First-principles data

| crystal | theory | remark | result |
|---|---|---|---|
| single-layer ZrS2 on a Ta(110) electrode | r2SCAN+rVV10 with HSE06 band edges | the sheet didn't stay whole; this method failed a lab check: a barrier's change between two contacts, against spectra | Ec − EF at the interface 0.629 eV; EF − Ev at the interface 1.36 eV |
| ScPd contact to GaN(10-10) | r2SCAN with HSE06 band edges | this method failed its lab check | Ec − EF at the interface 0.58 eV; EF − Ev at the interface 2.57 eV |
| ZrNi2Ga contact to InAlAs2(110) | r2SCAN with HSE06 band edges | this method failed its lab check | Ec − EF at the interface 0.35 eV; EF − Ev at the interface 1.01 eV |
| film of Pt(111) on NaTaO3(120) | r2SCAN+rVV10 with HSE06 band edges | - | Ec − EF at the interface 1.18 eV |